Simulation summary

A15 V₃Au by r2SCAN => total magnetic moment per formula unit 0.00 μ_B
orthorhombic KCu₄As (space group Cmcm) by r2SCAN+rVV10 => total spin moment 0.00 μB/formula unit
Nb2CoAl3 (space group Cmmm) by SOGGA11 (remark: another spin order may be lower) => magnetic moment 0.67 μB/formula unit
BiInS (space group C2/m) by r2SCAN+rVV10 => total magnetic moment per formula unit 0.00 μB
Mn3OF6 (space group P1) by r2SCAN+U => net moment 13.0 μB/formula unit
orthorhombic RaZrS₃ (space group Pnma) by r2SCAN+rVV10 => net magnetic moment 0.00 μB/formula unit
tetragonal Cr₂Pt₉Au (space group P4/mmm) by r2SCAN => magnetic moment per formula unit 0.00 μB
hexagonal Ca₂Mg₃N₄ (space group P6₃/mmc) by r2SCAN => magnetic moment 0.00 μB/formula unit
cubic YMn₃Ga₄O₁₂ (space group Im3̄) by mTASK (remark: not the ground state) => magnetic moment 12.0 μB per formula unit
Li2CoSiO4 (space group P21) by r2SCAN+U => total magnetic moment per formula unit 0.00 μB
ScSBr (space group Pmmn) by r2SCAN => net magnetic moment 0.00 μB per formula unit
triclinic NH₄B₉N₉(BF₃)(B₂F₇) (space group P1) by r2SCAN => net magnetic moment 0.00 μB/formula unit